[HSE06] willemite-II Si3N4, oxygen on the nitrogen site, 1 out of 16 (remark: doubtful): total magnetization of the cell = 0.000 μB, largest on-site spin moment = 0.000 μB
[PBEsol] γ-LiBO2, silicon on the boron site, 1 out of 8: total magnetization of the cell = 0.968 μB, largest on-site spin moment = 0.110 μB
[PBEsol+D3(BJ)] Al2AsP (P3m1), neutral As vacancy (site 2 of 3), 48-atom cell (remark: doubtful: the moment doesn't fit the electron count, so bands are partly filled on this k-mesh): total magnetization of the cell = 0.771 μB, largest on-site spin moment = 0.050 μB
[HSEsol] antiperovskite PbCa3O (Pm-3m), cadmium on the lead site, 1 out of 8 (remark: doubtful): total magnetization of the cell = 0.000 μB